Simulation summary

YCo₄B in P6/mmm; r2SCAN meta-GGA; Cv (T = 50 K) 24.6 J/(mol K); Cv (T = 100 K) 72.6 J/(mol K); Cv (T = 200 K) 115.2 J/(mol K); Cv (T = 298 K) 131.4 J/(mol K); Cv (T = 600 K) 144.6 J/(mol K); Cv (T = 1000 K) 147.6 J/(mol K)
LaAlSi₂ in P3̄m1; r2SCAN meta-GGA; Cv (T = 50 K) 19.6 J/(mol K); Cv (T = 100 K) 49.6 J/(mol K); Cv (T = 200 K) 79.2 J/(mol K); Cv (T = 298 K) 89.2 J/(mol K); Cv (T = 600 K) 96.8 J/(mol K); Cv (T = 1000 K) 98.8 J/(mol K)
CrPt₉Al₂ in P4/mmm; r2SCAN meta-GGA; energy above the ground-state hull 17 meV atom⁻¹; cohesion energy 5.74 eV atom⁻¹; electronic DOS g(E_F) 0.93 per eV per atom; unrenormalized Sommerfeld coefficient γ_0 26.3 mJ/(mol K²); ρ 17.46 g cm⁻³; ΔH_f (incl. SOC) -0.564 eV atom⁻¹
BaAuUTe3 in Cmcm; r²SCAN+rVV10; energy above the ground-state hull 23 meV atom⁻¹; cohesion energy 4.46 eV atom⁻¹; electronic DOS g(E_F) 0.04 per eV per atom; unrenormalized Sommerfeld coefficient γ_0 0.60 mJ/(mol K²); ρ 8.10 g cm⁻³; ΔH_f (incl. SOC) -1.173 eV atom⁻¹
AlSe in C2/m; r²SCAN+rVV10; Cv (T = 50 K) 13.0 J/(mol K); Cv (T = 100 K) 26.2 J/(mol K); Cv (T = 200 K) 39.8 J/(mol K); Cv (T = 298 K) 44.6 J/(mol K); Cv (T = 600 K) 48.4 J/(mol K); Cv (T = 1000 K) 49.4 J/(mol K)
V5Se8 in C2/m; r2SCAN meta-GGA; energy above the ground-state hull 0.0 meV atom⁻¹; cohesion energy 4.33 eV atom⁻¹; electronic DOS g(E_F) 0.06 per eV per atom; unrenormalized Sommerfeld coefficient γ_0 1.8 mJ/(mol K²); ρ 5.59 g cm⁻³
Fe₂NiPt₄Cu in P4mm; r2SCAN meta-GGA; energy above the ground-state hull 64 meV atom⁻¹; cohesion energy 5.33 eV atom⁻¹; electronic DOS g(E_F) 0.64 per eV per atom; unrenormalized Sommerfeld coefficient γ_0 12.16 mJ/(mol K²); ρ 15.47 g cm⁻³; ΔH_f (incl. SOC) -0.238 eV atom⁻¹
HfMnCo₂Ir₂Al₂ in P4̄m2; r2SCAN meta-GGA; energy above the ground-state hull 0.0 meV atom⁻¹; cohesion energy 5.80 eV atom⁻¹; electronic DOS g(E_F) 0.18 per eV per atom; unrenormalized Sommerfeld coefficient γ_0 3.36 mJ/(mol K²); ρ 11.92 g cm⁻³; ΔH_f (incl. SOC) -0.737 eV atom⁻¹
Mg2GeO4 in I-42d; r²SCAN, quasi-harmonic to first order, at constant pressure, with the electrons' part, if any; heat capacity at constant pressure at 300 K (r2SCAN) 125.3 J/(mol K)
GdRhGa in P6̄2m; PBEsol+DMFT; electronic specific heat coefficient C_el/T 4.992 mJ/(mol K²)
ZnTi₂O₄ in Cmcm; PBEsol+DMFT; electronic specific heat coefficient C_el/T 8.953 mJ/(mol K²)
Mg₂Ni₃Ir in P6₃/mmc; r2SCAN meta-GGA; energy above the ground-state hull 0.0 meV atom⁻¹; cohesion energy 4.35 eV atom⁻¹; electronic DOS g(E_F) 0.47 per eV per atom; unrenormalized Sommerfeld coefficient γ_0 6.60 mJ/(mol K²); ρ 8.52 g cm⁻³; ΔH_f (incl. SOC) -0.261 eV atom⁻¹
ThAgPO in P4/nmm; r2SCAN meta-GGA; Cv (T = 50 K) 28.4 J/(mol K); Cv (T = 100 K) 55.2 J/(mol K); Cv (T = 200 K) 80.8 J/(mol K); Cv (T = 298 K) 90.0 J/(mol K); Cv (T = 600 K) 97.2 J/(mol K); Cv (T = 1000 K) 98.8 J/(mol K)
Rh₄NiAu in P4/mmm; PBEsol+DMFT; electronic specific heat coefficient C_el/T 31.374 mJ/(mol K²)
ScAmSe₃ in Cmcm; r2SCAN meta-GGA; energy above the ground-state hull 38 meV atom⁻¹; cohesion energy 4.65 eV atom⁻¹; electronic DOS g(E_F) 0.56 per eV per atom; unrenormalized Sommerfeld coefficient γ_0 6.60 mJ/(mol K²); ρ 7.13 g cm⁻³; ΔH_f (incl. SOC) -1.890 eV atom⁻¹
CaMnFeP2 in I-4m2; r2SCAN meta-GGA; energy above the ground-state hull 84 meV atom⁻¹; cohesion energy 4.14 eV atom⁻¹; electronic DOS g(E_F) 0.28 per eV per atom; unrenormalized Sommerfeld coefficient γ_0 3.25 mJ/(mol K²); ρ 4.22 g cm⁻³
Li₂AgSn in F4̄3m; PET-OMAD-S (machine-learned potential); softest optical mode frequency at q = 0 (negative if unstable) 126.1 cm^-1; mean coefficient of linear thermal expansion at T = 300 K 22.54 ×10⁻⁶ K⁻¹; Grüneisen constant γ at 300 K 1.582; C_p at 300 K 94.16 J/(mol K); absolute entropy at 298.15 K 132.20 J/(mol K)
Sc9ZrIn2 in P4/mmm; r2SCAN meta-GGA; energy above the ground-state hull 41 meV atom⁻¹; cohesion energy 4.11 eV atom⁻¹; electronic DOS g(E_F) 0.78 per eV per atom; unrenormalized Sommerfeld coefficient γ_0 22.1 mJ/(mol K²); ρ 4.26 g cm⁻³
SnMo₆Te₆ in C2/m; r²SCAN+rVV10; energy above the ground-state hull 12 meV atom⁻¹; cohesion energy 4.42 eV atom⁻¹; electronic DOS g(E_F) 0.13 per eV per atom; unrenormalized Sommerfeld coefficient γ_0 4.0 mJ/(mol K²); ρ 7.09 g cm⁻³; ΔH_f (incl. SOC) -0.218 eV atom⁻¹
ZrCoGe in Pnma, (001) surface, 10.7 Å film; PBEsol+DMFT; electronic specific heat coefficient C_el/T 10.401 mJ/(mol K²)
Ba₂CaSe₃ in P3̄m1; PET-OMAD-S (machine-learned potential); absolute entropy at 298.15 K 256.68 J/(mol K)
SrPd₄Ga₂ in P4₂/mnm; r2SCAN meta-GGA; energy above the ground-state hull 53 meV atom⁻¹; cohesion energy 4.10 eV atom⁻¹; electronic DOS g(E_F) 0.43 per eV per atom; unrenormalized Sommerfeld coefficient γ_0 7.07 mJ/(mol K²); ρ 8.71 g cm⁻³
Ca3Te2Se in Immm; r²SCAN+rVV10; S_vib at 50 K 28.2 J/(mol K); S_vib at 100 K 87.0 J/(mol K); S_vib at 200 K 174.0 J/(mol K); S_vib at 298 K 230.4 J/(mol K); S_vib at 600 K 333.0 J/(mol K); S_vib at 1000 K 408.6 J/(mol K)
NiCu₄, (110)-oriented film, t_film ≈ 8 Å, surface ∥ parent {210}_cubic, outermost Cu → Ir; PBEsol+DMFT; electronic specific heat coefficient C_el/T 23.270 mJ/(mol K²)
Hf₂Pt₂Co₂ZnGa in P4̄m2, pressure: 6 GPa; PBEsol+DMFT; electronic specific heat coefficient C_el/T 22.640 mJ/(mol K²)
CrGa in P213; PBEsol+DMFT (remark: not the ground state); electronic specific heat coefficient C_el/T 15.354 mJ/(mol K²)
47.1Ta₂O₅–52.9HfO₂ glass (mol%); r²SCAN+rVV10 (remark: a learned potential made the glass); S_vib(300 K) 2.49 k_B per atom; ZPE 70.5 meV atom⁻¹
La2MnPd9 in P4/mmm; r²SCAN, quasi-harmonic to first order, at constant pressure, with the electrons' part, if any; heat capacity at constant pressure at 300 K (r2SCAN) 305 J/(mol K)
hexagonal La2O3 in P-3m1; r2SCAN meta-GGA; absolute entropy at 298.15 K 130.50 J/(mol K) [experimental value: standard entropy = 127.32 J/(mol K) (298 K)]
Ga₂SbBi in P4̄m2; r2SCAN meta-GGA; softest optical mode frequency at q = 0 (negative if unstable) 34.87 cm^-1; mean coefficient of linear thermal expansion at T = 300 K 7.119 ×10⁻⁶ K⁻¹; linear thermal expansion coefficient perpendicular to the c axis at 300 K 6.668 ×10⁻⁶ K⁻¹; linear thermal expansivity along c at 300 K 8.023 ×10⁻⁶ K⁻¹; Grüneisen constant γ at 300 K 0.778; C_p at 300 K 96.28 J/(mol K)
Co₃Ni in Pm3̄m, pressure: 1.5 GPa; PBEsol+DMFT; electronic specific heat coefficient C_el/T 78.64 mJ/(mol K²)
C₄H₁₂N₂NiO₆S₂ in P2₁/c; r²SCAN+rVV10; Cv (T = 50 K) 46 J/(mol K); Cv (T = 100 K) 113 J/(mol K); Cv (T = 200 K) 202 J/(mol K); Cv (T = 298 K) 273 J/(mol K); Cv (T = 600 K) 427 J/(mol K); Cv (T = 1000 K) 529 J/(mol K)